Computed values

r²SCAN+U run on tetragonal Sr2Pb2SmCu3O8 in P4/mmm finished: largest local spin moment inside an atomic sphere, neglecting 4f moments = 0.59 Bohr magnetons
r2SCAN meta-GGA run on tetragonal ErMn2Ge2 in I4/mmm finished: largest local spin moment inside an atomic sphere, neglecting 4f moments = 3.48 Bohr magnetons
r²SCAN+U run on TbCrO3 in Pnma finished: largest local spin moment inside an atomic sphere, neglecting 4f moments = 2.37 Bohr magnetons, mean spin splitting ⟨ΔEs⟩ of the filled bands (topmost 1 eV) = 0.020 eV, average spin splitting in the lowest 1 eV of unoccupied states = 0.014 eV, ΔE (lowest non-altermagnetic order minus lowest altermagnetic order) = 3.8 meV per magnetic atom
r²SCAN+U run on orthorhombic holmium orthoferrite finished: largest local spin moment inside an atomic sphere, neglecting 4f moments = 3.93 Bohr magnetons, mean spin splitting ⟨ΔEs⟩ of the filled bands (topmost 1 eV) = 0.020 eV, average spin splitting in the lowest 1 eV of unoccupied states = 0.006 eV, ΔE (lowest non-altermagnetic order minus lowest altermagnetic order) = 28 meV per magnetic atom